First-principles data

Within PET-OMat-S (machine-learned potential), CaFe2C2 [No. 70] is found to have a cell volume V (40 atoms) of 449.7 Å³.